DFT results

GaSbO4 (No. 65) by r²SCAN => E(VB) − E(VB−1) 0.60 eV
BaMg2F6 (No. 123) by r²SCAN => E(VB) − E(VB−1) 0.00 eV